Calculated properties

SrHfP2O8 (C2/c)
functional: r2SCAN
hole Fröhlich coupling constant: 10.1
mean longitudinal optical phonon energy: 60 meV

Ag2CuVTe4 (P-42m)
functional: r2SCAN+rVV10 and r2SCAN
hole Fröhlich coupling constant: 0.288
hole polaron stabilization energy: 3.5 meV
hole polaron effective mass: 0.57 m_0
mean longitudinal optical phonon energy: 12 meV

PbBrCl (Pnma)
functional: r2SCAN+rVV10 and r2SCAN
hole Fröhlich coupling constant: 5.72
mean longitudinal optical phonon energy: 19 meV

Zr2As2O12S (Cc)
functional: r2SCAN
hole Fröhlich coupling constant: 8.45
mean longitudinal optical phonon energy: 72 meV